First-principles data

compound & space group & case & method & remark & result \\
\hline
ZnGa12Al6 & R-3 & - & DFT-r2SCAN & - & electrons per atom (filled shells, Al 3p) 2.0; band centre from the Fermi level (filled shells, Al 3p) -4.53 eV \\
ε-FeO(OH) & Pmn21 & at 300 K & r²SCAN+U & - & median free path (heat carriers) 32 nm; median speed (heat carriers) 4.0 km/s; median lifetime (heat carriers) 6.8 ps \\
Ni$_{3}$Cu & R-3m & (11-20) face, 3.7 Å thick film & DFT-PBEsol & - & surface energy 2.5 J/m2 \\
HfIrCuSn & F-43m & - & DFT-r2SCAN & - & gap slope with pressure 5.5 meV/GPa; calculated gap slope with log volume -1.00 eV; calculated least direct gap slope with log volume -2.71 eV; hydrostatic bulk modulus 181 GPa \\
YSnSi & Cmcm & - & DFT-r2SCAN & - & mean Bader basin volume (Y) 16.4 Å³; mean Bader basin volume (Sn) 28.3 Å³; mean Bader basin volume (Si) 25.2 Å³ \\
TiPt2Zn2 & C2/m & - & DFT-r2SCAN & - & plasma frequency 3.99 eV; rms Fermi velocity 4.46 ×10⁵ m/s; resistivity times mean free path 15.1 ×10⁻¹⁶ Ω m²; lowest plasma frequency 2.86 eV; highest plasma frequency 4.51 eV; resistivity times mean free path along best axis 12.4 ×10⁻¹⁶ Ω m² \\
Y$_{2}$Si & R-3m & - & PET-OMat-S (machine-learned potential) & without LO-TO splitting & highest zone-center phonon frequency 261 cm-1 \\
barium cuprate & Cmmm & uniaxially strained by +0.8% along [010] & DFT-r2SCAN & - & longest distance from Ba to its first shell of neighbours 2.885 Å; mean transverse strain -0.190 % \\
Sr$_{3}$AlP$_{3}$ & Cmce & phosphorus vacancy, on the 16g position, fractional coordinates 0.16, 0.2, 0.62 & DD-RSH-CAM & further charges may be stable & transition level above valence band (+3/+2) 0.36 eV; transition level below conduction band (+3/+2) 1.65 eV; transition level above valence band (+2/+1) 0.85 eV; transition level below conduction band (+2/+1) 1.15 eV \\
SrNb$_{2}$O$_{4}$ & Pbcm & temp. 300 K & DFT-r2SCAN & - & cubic forces at classical thermal displacements percent of harmonic 11; four phonon percent of heat carrying phonons scattering 3; tunnelling percent of conductivity 1 \\
m-hafnia & - & defect pair of a niobium-for-hafnium substitution and a silicon-for-hafnium substitution & DFT-HSE06 & some electrons of Si_Hf(-2) may be the host's own & binding energy (positive if they attract) (Nb_Hf(-1) + Si_Hf(-2) → Nb_Hf–Si_Hf(-3)) -0.23 eV \\
VPd3Pt2 & Cmmm & - & DFT-r2SCAN & - & mean Bader basin volume (V) 9.5 Å³; mean Bader basin volume (Pd) 14.8 Å³; mean Bader basin volume (Pt) 17.4 Å³ \\